{"compound": "monoclinic zirconium(IV) oxide", "system": "Ga substituting for Zr next to Cl substituting for O", "method": "DFT-HSE06", "total magnetization for charge state q = 0 [μB]": 0, "total magnetization for charge state q = -2 [μB]": 0}
{"compound": "monoclinic HfO2", "space_group": "P21/c", "system": "In on Hf's site next to S on O's site", "method": "DFT-HSE06", "remark": "In_Hf–S_O(+7) may not be converged; a level of In_Hf–S_O may be missing", "total magnetization for charge state q = +7 [μB]": 0}
{"compound": "rutile TiO2", "space_group": "P42/mnm", "system": "Mg on Ti's site next to a vacancy of O", "method": "DFT-HSE06", "remark": "sensitive to the host's soft mode; the host may rearrange around Mg_Ti–v_O(+2)", "total magnetization for charge state q = +2 [μB]": 0}